Computed values

## orthorhombic ruthenium sesquisilicide
revPBE results
cell volume: 563.2 Å³
number of atoms in the cell: 40

## Mn2STe (No. 122)
DFT-PBEsol results
remark: not the ground state
cell volume: 398.3 Å³
number of formula units Z: 4

## CrThN2 (No. 59)
DFT-r2SCAN results
cell volume (8 atoms): 105.3 Å³
volume per atom: 13.16 Å³

## fcc silver
EAM (force field) results
cell volume (4 atoms): 68.42 Å³
volume per atom: 17.10 Å³

## Sc2MnTiO6 (No. 146)
DFT-r2SCAN results
cell volume (hexagonal axes): 339.0 Å³
number of atoms in the cell: 30
volume per atom: 11.30 Å³

## Te2S3Br2 (No. 5)
r²SCAN+D4 results
cell volume: 422.4 Å³
number of atoms in the cell: 14
volume per atom: 30.17 Å³

## ScPd2Cd (No. 225)
DFT-r2SCAN results
cell volume (Z = 4): 277.5 Å³

## VReS2Se2 (No. 156)
PBE+D3(BJ) results
cell volume (6 atoms): 105.2 Å³
volume per atom: 17.53 Å³